| crystal | space group | theory | remark | result |
|---|---|---|---|---|
| GdMoO4Br | No. 2 | r2SCAN | - | Curie point 0.66 K; mean-field ordering temperature 1.6 K; Weiss constant θ -1.0 K; magnon band width 0.19 meV |
| cobalt metastannate | No. 161 | r2SCAN+U | - | modulus of rigidity (G) 84.7 GPa; Young's modulus E 222 GPa; Poisson's ratio 0.31; ρ_calc 6.64 g cm⁻³; bulk modulus (K) 191 GPa; elastic anisotropy (universal index) 0.03 |
| Ti2CSn | C2/m | HSE12s | - | Θ_D (elastic) 449.7 K |
| ZnPbHgSnS4 | No. 25 | AM05 | doubtful: it includes the strain energy of another functional's geometry | formation energy referenced to the Pmm2 phases of Pb2HgSnS4 and Zn2HgSnS4 40.46 meV/atom |